Computed values

lithium copper neptunium telluride Li$_{2}$Cu$_{2}$NpTe$_{4}$ (C2/m)
functional: r²SCAN+rVV10
magnetisation: 0.17 T
spin polarisation at Fermi level: 68 %

Ba-Mg-Ag-Zn compound Ba$_{2}$MgAgZn$_{2}$ (Ibam)
functional: r2SCAN
magnetisation: 0.025 T
spin polarisation at Fermi level: -9 %

Ag3CdF7 (Cm)
functional: r2SCAN
magnetisation: 0.15 T
spin polarisation at Fermi level: -100 %

titanium cobalt silicide Ti$_{2}$Co$_{3}$Si (P6$_{3}$/mmc)
functional: r2SCAN
magnetisation: 0.019 T
spin polarisation at Fermi level: -8 %